First-principles data

RaAc₂O₄ (space group I-42d, no. 122) / r2SCAN meta-GGA / unit cell volume: 520.5 Å³ / number of formula units Z: 4
NaCl-type YSb / HSE06+D3 / unit cell volume: 225.2 Å³ / number of atoms in the cell: 8
CeBiPuO2 (space group I4mm) / r2SCAN meta-GGA / unit cell volume: 213.1 Å³ / number of atoms in the cell: 10
ZnHgS₂ (space group Pmn2₁, no. 31) / AM05 / unit cell volume: 186.7 Å³ / number of formula units Z: 2 / volume per atom: 23.33 Å³
SrZrNi₄Si₄ (space group P4mm, no. 99) / DFT (PBE) / unit cell volume: 151.7 Å³ / number of atoms in the cell: 10
CoPtNi₂ (space group F222, no. 22) / HSE06 hybrid DFT / unit cell volume (16 atoms): 203.2 Å³ / volume per atom: 12.70 Å³
CaFeC2 (space group Amm2) / r2SCAN meta-GGA / unit cell volume (Z = 2): 105.1 Å³ / volume per atom: 13.14 Å³
Sb₂Te₅ (space group C2/m, no. 12) / MACE-MPA-0+D3(BJ) (machine-learned potential) (remark: doubtful: it relaxed to a cell whose proportions differ from the given one's by over 8%) / unit cell volume (Z = 2): 458.0 Å³ / volume per atom: 32.71 Å³
Cs₂ZnSn₃Se₈ (space group P2₁2₁2₁, no. 19) / DFT (PBEsol) / unit cell volume (Z = 4): 1797 Å³
KSrCu₂Sb₂ (space group P-3m1, no. 164) / r2SCAN+rVV10 / unit cell volume (6 atoms): 164.1 Å³
wolframite-type ScTaO₄ (space group P2/c, no. 13) / DFT-LDA / unit cell volume (Z = 2): 135.1 Å³ / volume per atom: 11.26 Å³
AlGaV2O8 (space group C2/m) / r2SCAN meta-GGA / unit cell volume (24 atoms): 266.5 Å³